First-principles data

compound; symmetry; theory; result
NdFeTe3; P4/nmm; r²SCAN+rVV10; "volume of the unit cell 576.8 Å³; number of atoms in the cell 20"
Pt4Sb (platinum antimonide); I4/m; r2SCAN; volume of the conventional unit cell (10 atoms) 164.4 Å³
Co-Pd-Ni compound CoPd2Ni; P3m1; LDA; volume of the conventional unit cell (Z = 1) 49.39 Å³
CeNiAlSi3 (cerium nickel aluminum silicide); Cmcm; r2SCAN; unit cell volume (24 atoms) 394.9 Å³
D03 Fe3Al; -; r2SCAN; unit cell volume (16 atoms) 193.6 Å³
LiCa2SbO; P4/mmm; HSE06; "unit-cell volume 99.35 Å³; number of atoms in the cell 5"
KAc2NbO6 (potassium actinium niobium oxide); C2/m; r2SCAN; "unit-cell volume 678.4 Å³; number of formula units Z 4"
BaSrPt; R-3m; rev-vdW-DF2; "cell volume V (hexagonal axes) 726.8 Å³; number of formula units Z 6"